Simulation summary

[r2SCAN meta-GGA] Rb3PdF5 [P4/mbm]: unit cell volume = 352.3 Å³, number of formula units Z = 2, volume per atom = 19.57 Å³
[r2SCAN meta-GGA] InScLuF7 [Immm]: unit cell volume (40 atoms) = 614.9 Å³
[GGA-PBE] YReOs2Si2 [Cmmm]: unit cell volume (12 atoms) = 198.6 Å³
[r2SCAN meta-GGA] AgLaLi2 [Cmcm]: unit cell volume (16 atoms) = 381.6 Å³, volume per atom = 23.85 Å³
[AM05] Al2Ga2As3Sb [P3m1]: unit cell volume (8 atoms) = 194.6 Å³, volume per atom = 24.33 Å³
[PET-MAD-S 1.6+D3(BJ) (machine-learned potential)] HgCd3Se4 [Pm]: unit cell volume = 228.8 Å³, number of formula units Z = 1
[r²SCAN+rVV10] Ga2Ru4MnMg [P4/mmm] (remark: doubtful): unit cell volume (8 atoms) = 108.7 Å³
[r²SCAN+rVV10] Tl2RbCsTe4 [I422]: unit cell volume = 607.8 Å³, number of formula units Z = 2
[r²SCAN+D3(BJ)-ATM] Ti3IrSi4 [Pm]: unit cell volume (Z = 1) = 113.4 Å³
[HSE06 hybrid DFT] RuAg4O5 [P4/mbm]: unit cell volume = 276.8 Å³, number of formula units Z = 2, volume per atom = 13.84 Å³
[HSE06+D3] MoSCl [F-43m]: unit cell volume = 867.4 Å³, number of atoms in the cell = 48
[MACE-MPA-0 (machine-learned potential)] AlNb6Ti [Amm2]: unit cell volume = 285.3 Å³, number of atoms in the cell = 16
[r2SCAN meta-GGA] GaInAg2O4 [Pmma]: unit cell volume = 213.4 Å³, number of formula units Z = 2
[PET-MAD-S 1.6 (machine-learned potential)] Zn2CdCa2Te5 [I-4m2]: unit cell volume = 710.5 Å³, number of formula units Z = 2
[rev-vdW-DF2] AlIn2 [P4/mmm]: unit cell volume = 75.03 Å³, number of atoms in the cell = 3
[r²SCAN+SOC] PdSrSb [P63/mmc]: unit cell volume = 164.8 Å³, number of atoms in the cell = 6